First-principles data

IrLa2Ni3Si4 (space group P-4m2, tetragonal); DFT-r2SCAN (remark: metallic, and in good metals electrons carry most of the heat); bulk modulus divided by modulus of rigidity: 1.82; longitudinal sound velocity: 5.54 km/s; shear wave velocity: 3.12 km/s; Debye sound velocity vD: 3.47 km/s; ΘD: 407 K; lower limit of lattice thermal conductivity: 1.0 W/mK
I-42d CuGaS2(110) on P2/c ScTaO4(110); r2SCAN+rVV10 with HSE06 band edges; VBO (CuGaS2 relative to ScTaO4): 3.02 eV; CBO (CuGaS2 relative to ScTaO4): -0.59 eV
Cl3DyNSm (space group C2/m, monoclinic); r2SCAN+rVV10; number of electrons in occupied 5d states per Sm atom: 1.5; centre of gravity of the occupied Sm 5d states with respect to the top of the valence band: -2.81 eV; number of electrons in occupied 5d states per Dy atom: 1.6; centre of gravity of the occupied Dy 5d states with respect to the top of the valence band: -2.89 eV; number of electrons in occupied 2p states per N atom: 4.1; centre of gravity of the occupied N 2p states with respect to the top of the valence band: -1.09 eV
Mg2O4Si (space group P-3m1, trigonal), 300 K; DFT-r2SCAN; grain-interior phonon thermal conductivity parallel to a at 100 nm grain size: 5.2 W/mK; κL along b in a single 100 nm grain: 5.2 W/mK; lattice thermal conductivity along the c axis within a single 100 nm grain: 11 W/mK
Cl12Cs7Np3O6 (space group I-43d, cubic); r2SCAN+U; NN Np–O separation: 1.77 Å; NN Np–Cl separation: 2.70 Å; NN Cs–O separation: 3.19 Å; NN Cs–Cl separation: 3.54 Å
MgMnSe2 (space group P4/nmm, tetragonal), 4/4 superlattice; DFT-r2SCAN (remark: not the ground state); magnetization M: 1.25 Bohr magnetons per atom
CrF6In3 (space group R-3, rhombohedral), (12-32)-oriented surface, terminated by In over F (out of InF2), F, InF (out of InF2), 2 F and F, from the bulk band edges; DFT-HSE06; VBM depth below vacuum: 5.23 eV
C5H6ClN3 (space group P2_1/c, monoclinic); r2SCAN + SOC; SOC-induced valence-band spin splitting: 0.00 meV; spin-splitting coefficient αVB: 0.00 eV Å; energy separation of the spin-split conduction bands: 0.00 meV; spin-splitting parameter α of the conduction band: 0.00 eV Å
BaMn2O14Si4Sr2 (space group C2, monoclinic), 600 K; r2SCAN+U; cutoff frequency for 50% of the phonon heat transport in 100 nm grains: 63 cm-1; cutoff frequency for 90% of the phonon heat transport in 100 nm grains: 338 cm-1
orthorhombic perovskite NdO3Ti; r2SCAN+U; average titanium spin moment with its induced spin polarisation included: 1 Bohr magnetons
Al2Au12Zn5 (space group C2/m, monoclinic); DFT-r2SCAN; Au 5d PDOS at EF (states/eV/Au atom): 0.067; Zn 3d PDOS at EF (states/eV/Zn atom): 0.005; Al 3p PDOS at EF (states/eV/Al atom): 0.31
C12H20Cl2CuN4O12 (space group P-1, triclinic); r2SCAN+rVV10; NN H–C separation: 1.09 Å; NN N–C separation: 1.28 Å; NN N–O separation: 1.40 Å; NN O–Cl separation: 1.44 Å; NN N–Cu separation: 1.95 Å
Cr3Mg2S8Ti (space group R-3m, rhombohedral), 300 K; DFT-r2SCAN; median mean free path Λ of thermal energy carriers: 120 nm; median heat-carrier speed: 3.4 km/s; median lifetime of heat-carrying phonons: 30 ps
BiF6Ga (space group R-3, rhombohedral), -1% equibiaxial strain in (11-20); PBE0+SOC (remark: doubtful: the k-points may have missed a band edge, or a crossing of bands); calculated bandgap: 6.34 eV
B2 MnPd, [110], [001] shear strain component = +5.4%; HSE03 (remark: not the ground state); frequency of the lowest Γ-point optical mode (negative values denote imaginary frequencies): 174.2 cm-1
BeCu2GeSe4 (space group Ama2); MACE-MPA-0 (machine-learned potential); volume per atom: 21.0 Å³ per atom